{"formula": "CsScF3", "sg": "No. 194", "xc": "r²SCAN+rVV10", "total spin moment per formula unit [μB]": 0.00}
{"formula": "germanium diarsenide", "sg": "No. 55", "xc": "r²SCAN+D4", "total magnetic moment [μB per formula unit]": 0.00}
{"formula": "LaCrTeO6", "sg": "P312", "xc": "PBEsol", "remark": "other calculations of this phase find no net moment", "magnetic moment [μB/formula unit]": 3.00}
{"formula": "GeNb3S6", "sg": "No. 193", "xc": "r2SCAN", "magnetic moment per formula unit [μB]": 0.00}
{"formula": "copper(I) perrhenate", "sg": "No. 227", "xc": "r²SCAN+U", "total magnetic moment [μB per formula unit]": 0.00}
{"formula": "SrNi2Cu", "sg": "R-3m", "xc": "r2SCAN", "total magnetic moment [μB per formula unit]": 0.30}
{"formula": "brushite (CaHPO4·2H2O)", "xc": "r²SCAN+rVV10", "total spin moment per formula unit [μB]": 0.00}
{"formula": "Na2InAlSe4", "sg": "No. 121", "xc": "r2SCAN", "total spin moment [μB per formula unit]": 0.00}